- tetragonal indium bismuth antimonide (In2BiSb) (space group P4mm, tetragonal): HSEsol volume of the conventional unit cell 114.2 Å³, number of atoms in the cell 4
- monoclinic KLaSiS4 (space group P2_1, monoclinic): r2SCAN unit cell volume 367.8 Å³, number of atoms in the cell 14, volume per atom 26.27 Å³
- monoclinic Zn2MoO4(SeO3) (space group P2_1, monoclinic): revPBE (remark: it relaxed far from the starting structure) unit cell volume (22 atoms) 411.8 Å³
- monoclinic SrMg5Se5S (space group Cm, monoclinic): HSE06 unit cell volume (24 atoms) 516.5 Å³, volume per atom 21.52 Å³
- monoclinic vanadium iridium silicide (V5IrSi2) (space group C2, monoclinic): r2SCAN cell volume (Z = 4) 410.9 Å³
- monoclinic Pt2Ni3 intermetallic (space group Pm, monoclinic): PBEsol conventional cell volume 124.5 Å³, number of formula units Z 2, volume per atom 12.45 Å³
- VPt2Sb3 (space group P1): r²SCAN+rVV10 unit cell volume 1496 Å³, number of formula units Z 12, volume per atom 20.78 Å³
- rhombohedral barium bismuth oxide (Ba3Bi2O8) (space group R-3m, rhombohedral): r2SCAN unit-cell volume (hexagonal axes) 724.6 Å³, number of formula units Z 3